Calculated properties

4H-SiC (biaxial ε_∥ = -2.4%, (0001) plane) was studied in PBE, where its direction-averaged hole mass m_h (harmonic mean) equals 0.726 m_0, its total energy per atom referenced to zero strain equals 24.48 meV per atom and its avg. in-plane stress (+ = tension) equals -15.39 GPa. When unstrained SiC (4H, P63mc) is measured, the hole mass is 1 m_e (density-of-states).
Within PBE, antifluorite Li2Se [Fm-3m] (-1.6% uniaxial strain along [001]) is found to have a direction-averaged hole mass m_h (harmonic mean) of 0.573 m_0, a total energy per atom referenced to zero strain of 0.884 meV per atom and a uniaxial stress (tension positive) of -0.952 GPa.